Computed values

1. tetragonal Bi4GaCdSr2 [I-4m2, tetragonal]: LDA unit cell volume 453.3 Å³, number of atoms in the cell 16
2. orthorhombic Sn4AgCdMg2Sr2 [C222, orthorhombic]: HSE06 unit cell volume 549.2 Å³, number of atoms in the cell 20, volume per atom 27.46 Å³
3. SrGeO3 [Pm-3m]: r2SCANh unit cell volume 54.45 Å³, number of formula units Z 1
4. orthorhombic Au4ZnSc [Cmmm, orthorhombic]: PBEsol unit cell volume 203.9 Å³, number of atoms in the cell 12
5. RuNiSi4 [R-3m]: PBE unit cell volume (hexagonal axes, Z = 3) 257.4 Å³, volume per atom 14.30 Å³
6. orthorhombic TlNa2Sb4 [Pbam, orthorhombic]: r2SCAN+rVV10 unit cell volume 429.5 Å³, number of formula units Z 2
7. RhCo2NiAg2 [P1]: PBEsol unit cell volume (Z = 2) 158.0 Å³
8. orthorhombic AlCoNa2F7 [Imma, orthorhombic]: PBE+U unit cell volume 550.4 Å³, number of atoms in the cell 44
9. monoclinic Al6Se7 [P21/m, monoclinic]: PET-MAD-S 1.6 (machine-learned potential) unit cell volume 554.2 Å³, number of formula units Z 2
10. hexagonal SnV [P6/mmm, hexagonal]: r2SCAN unit cell volume (6 atoms) 118.4 Å³
11. trigonal MnCo [P-3m1, trigonal]: MEAM (force field) unit cell volume 46.46 Å³, number of atoms in the cell 4
12. L12 Pt3V: HSE06 unit cell volume 59.45 Å³, number of formula units Z 1, volume per atom 14.86 Å³
13. orthorhombic Pt4Mn3Sc [Pmma, orthorhombic]: r2SCAN unit cell volume (Z = 2) 248.2 Å³
14. MgHg3S2Te2 [R3m]: HSE06 unit cell volume (hexagonal axes) 721.5 Å³, number of formula units Z 3
15. orthorhombic GdCN2F [Pnma, orthorhombic]: r2SCAN unit cell volume (20 atoms) 280.4 Å³, volume per atom 14.02 Å³
16. Au4Zr2Se3S3 [Cm]: PBEsol unit cell volume 583.5 Å³, number of atoms in the cell 24
17. monoclinic Ag2RuLa6 [P21/c, monoclinic]: r2SCAN unit cell volume (Z = 2) 558.7 Å³, volume per atom 31.04 Å³
18. triclinic H3Te2 [P1, triclinic]: rev-vdW-DF2 unit cell volume 203.9 Å³, number of formula units Z 2
19. ZrSi2O6 [P-31m]: r2SCAN unit cell volume (9 atoms) 84.99 Å³
20. orthorhombic ordered Hf0.5Ti0.5Si2 [Amm2, orthorhombic]: PET-MAD-S 1.6 (machine-learned potential) unit cell volume 181.5 Å³, number of atoms in the cell 12
21. hexagonal Cd2La [P6/mmm, hexagonal]: r2SCAN unit cell volume (Z = 1) 80.49 Å³, volume per atom 26.83 Å³
22. tetragonal scandium oxyfluoride (ScOF) [P42/m, tetragonal]: r2SCAN+rVV10 unit cell volume 148.0 Å³, number of atoms in the cell 12
23. TiV2I6 [P-3m1]: r2SCAN+U+rVV10 unit cell volume 297.9 Å³, number of atoms in the cell 9, volume per atom 33.10 Å³
24. tetragonal Nb4Ti [I4/m, tetragonal]: r2SCAN unit cell volume 178.2 Å³, number of atoms in the cell 10, volume per atom 17.82 Å³
25. orthorhombic Ga4CoY [Cmcm, orthorhombic]: r2SCAN unit cell volume 401.5 Å³, number of formula units Z 4
26. C54 titanium disilicide: PET-OMat-S (machine-learned potential) unit cell volume 339.4 Å³, number of formula units Z 8
27. SrHfO3 [Imma]: PET-OMat-S (machine-learned potential) unit cell volume 277.8 Å³, number of formula units Z 4
28. rhombohedral VCuF6 [R-3, rhombohedral]: GAM unit cell volume (hexagonal axes, 24 atoms) 320.7 Å³, volume per atom 13.36 Å³
29. La2YO2 [I4/mmm]: HSE06 unit cell volume 294.1 Å³, number of formula units Z 2, volume per atom 29.41 Å³
30. thortveitite-type magnesium pyroarsenate: PBEsol unit cell volume 265.6 Å³, number of atoms in the cell 22
31. OsGe2 [C2/m]: PET-OMATPES (a learned potential that was trained on r2SCAN), at its own relaxed structure and not DFT's unit cell volume (Z = 4) 188.4 Å³
32. alpha-magnesium chloride: PBE+D3(BJ) unit cell volume (hexagonal axes, Z = 3) 199.1 Å³